Computed values

compound	symmetry	method	result
AuCuIn	Cmcm	DFT-PBE	volume of the unit cell 211.7 Å³; number of atoms in the cell 12
ZrTi3CrN5	I4mm	DFT-PBEsol	unit cell volume (20 atoms) 195.3 Å³; volume per atom 9.764 Å³
AlScN2	P-6m2	DFT (LDA)	cell volume 45.52 Å³; number of formula units Z 1
Li2TlO2H	Amm2	rev-vdW-DF2	cell volume 163.6 Å³; number of formula units Z 2